Computed values

DFT-r2SCAN run on Al2GaCu3Se6 (space group C2) finished: bulk modulus K = 71 GPa
DFT-r2SCAN run on PdAgF6 (space group P-1) finished: bulk modulus K = 36 GPa
DFT-r2SCAN run on In3Pd2Sr2 (space group C2/m) finished: bulk modulus K = 55 GPa
DFT-HSE06 run on NbHf3C4 (space group Cmmm) finished: bulk modulus K = 269 GPa
DFT-r2SCAN run on CuY6Se3S2 (space group C2/m) finished: bulk modulus K = 77 GPa
r2SCAN+U run on Rb8Fe2O7 (space group P21/c) finished: bulk modulus K = 37 GPa
r2SCAN+rVV10 run on GeAsSe (space group Pnna) finished: bulk modulus K = 28 GPa
r2SCAN+rVV10 run on CrAuSrTe3 (space group P21/m) finished: bulk modulus K = 43 GPa
SevenNet-l3i5+D3(BJ) (machine-learned potential) run on BiRhHf (space group F-43m) finished: bulk modulus K = 145 GPa
DFT-r2SCAN run on Ag3SeO4F (space group P-43m) finished: bulk modulus K = 71 GPa
DFT-PBEsol run on AuIn3Sb2Te2 (space group P-4m2) finished: bulk modulus K = 46 GPa
DFT-r2SCAN run on Ti2SiN (space group P63/mmc) finished: bulk modulus K = 193 GPa
DFT-r2SCAN run on RuNaS2 (space group P-3m1) finished: bulk modulus K = 75 GPa
DFT-r2SCAN run on RhCa7N6 (space group Ibam) finished: bulk modulus K = 89 GPa
DFT-r2SCAN run on VNb5Ta4 (space group P4/mmm) finished: bulk modulus K = 175 GPa
r2SCAN+U run on wolframite-type manganese molybdate (space group P2/c) finished: bulk modulus K = 129 GPa